formula & space group & theory & result \\
\hline
WLi$_{2}$F$_{6}$ & P4$_{2}$/mnm, No. 136 & r2SCAN+U & site moments (W) 0.93 μB \\
La6IrTe5 & C2/m & r2SCAN+rVV10 & site moments (Ir) -0.08 μB \\
CrCu$_{2}$F$_{6}$ & Pnnm, No. 58 & r2SCAN+U & site moments (Cu) -0.43 μB; site moments (Cr) 2.42 μB \\
CrSr$_{2}$BaF$_{8}$ & P-1, No. 2 & r2SCAN+U & site moments (Cr) 3.09 μB \\
Ni$_{9}$Mg$_{2}$La & R-3m, No. 166 & DFT (r2SCAN) & site moments (La) -0.06 μB \\
MnCeRbO$_{4}$ & Imma, No. 74 & r2SCAN+U & site moments (Ce) 0.07 μB; site moments (Mn) 3.40 μB \\
La4NiCl5 & Immm & r2SCAN+rVV10 & site moments (Ni) 0.10 μB \\
Sc12HfIn3 & P4/mmm & DFT (r2SCAN) & site moments (Hf) 0.18 μB \\
Mn$_{5}$VTa$_{6}$ & Cmmm, No. 65 & DFT (r2SCAN) & site moments (V) 1.05 μB \\
RuMnV$_{2}$ & P4/mmm, No. 123 & DFT (r2SCAN) & site moments (V) 1.47 μB; site moments (Mn) -2.75 μB; site moments (Ru) -0.45 μB \\
CrRh$_{2}$Ge & Fm-3m, No. 225 & DFT (r2SCAN) & site moments (Rh) 0.42 μB; site moments (Cr) 3.04 μB \\
VCe$_{2}$O$_{2}$Se$_{2}$ & C2/m, No. 12 & DFT (r2SCAN) & site moments (Ce) 0.96 μB; site moments (V) 2.08 μB \\
Ta3V(PO4)6 & P1 & r2SCAN+U & site moments (V) 1.55 μB \\
PuAg$_{3}$Cl$_{2}$F$_{6}$ & C2/m, No. 12 & r2SCAN+U & site moments (Pu) 2.82 μB \\
VCaO$_{3}$ & C2/m, No. 12 & DFT (r2SCAN) & site moments (V) 0.81 μB \\